Simulation summary

Formula & Symmetry & Method & Hyperbolic bandwidth [eV] & Mean imaginary part of the interband dielectric function from 800 to 2500 nm \\
\hline
SrCo$_{3}$Ga$_{2}$ & P6/mmm, #191 & DFT (r2SCAN) & 0.00 & 32 \\
Ca$_{2}$Au$_{3}$Zn$_{5}$ & P$\bar{4}$m2, #115 & DFT (r2SCAN) & 0.00 & 47 \\
AgAu$_{2}$Cd$_{4}$ & R$\bar{3}$m, #166 & DFT (r2SCAN) & 0.00 & 44 \\
BaMgAg$_{3}$ & P6$_{3}$/mmc, #194 & DFT (r2SCAN) & 0.00 & 30 \\
YIr2Al3 & P6/mmm & DFT (r2SCAN) & 0.00 & 28 \\
LaMg$_{2}$Ag$_{3}$ & P4/mmm, #123 & DFT (r2SCAN) & 0.00 & 41 \\
CaNiSi & C2/m, #12 & DFT (r2SCAN) & 0.00 & 24 \\
Ba$_{6}$P$_{2}$Br$_{3}$Cl & C2/m, #12 & r2SCAN+rVV10 & 0.00 & 1.3 \\